First-principles data

r²SCAN predicts that Mn₅Ir₄ (space group I4/mmm, no. 139) (remark: not the ground state) has a magnetic moment of 13.47 μB per formula unit.

r2SCAN+rVV10 predicts that Li₂SnCl₆ (space group P3̄1m, no. 162) has a magnetic moment of 0.00 μB per formula unit.

SCAN gives Ba3SiTe5 (space group P4/ncc) a magnetic moment of 0.00 μB per formula unit.

r²SCAN predicts that NaLiSiO₃ (space group P2₁, no. 4) has a magnetic moment of 0.00 μB per formula unit.

r2SCAN+rVV10 predicts that BaHg₂S₃ (space group C2, no. 5) has a magnetic moment of 0.00 μB per formula unit.

r²SCAN gives BaSc₂O₄ (space group Fd3̄m, no. 227) a magnetic moment of 0.00 μB per formula unit.

HSE06 gives Ca₂PdRhF₈ (space group C2/m, no. 12) a magnetic moment of 0.00 μB per formula unit.

r2SCAN+rVV10 gives Sr₂BiCl (space group R3̄m, no. 166) a magnetic moment of 0.00 μB per formula unit.

PBEsol predicts that CaLa₄N₄ (space group I4/m, no. 87) (remark: the magnetic order is undecided) has a magnetic moment of 1.10 μB per formula unit.

r²SCAN predicts that K2S3O6 (space group Pnma) has a magnetic moment of 0.00 μB per formula unit.

r²SCAN gives LiDy₂NbO₆ (space group R3, no. 146) (remark: 4f moments left out) a magnetic moment of 0.00 μB per formula unit.

r²SCAN gives CsAuO₂ (space group Cmcm, no. 63) a magnetic moment of 0.00 μB per formula unit.

PBE predicts that Li₂FeCrO₄ (space group P2/c, no. 13) has a magnetic moment of 0.00 μB per formula unit.

PBEsol+SOC predicts that Na₂RuClBr₅ (space group I4mm, no. 107) (remark: another spin order may be lower) has a magnetic moment of 1.96 μB per formula unit.

r²SCAN predicts that Ta₂CrRu (space group Fm3̄m, no. 225) has a magnetic moment of 0.00 μB per formula unit.

r²SCAN predicts that LiVNBr (space group P6̄m2, no. 187) (remark: another spin order may be lower) has a magnetic moment of 1.00 μB per formula unit.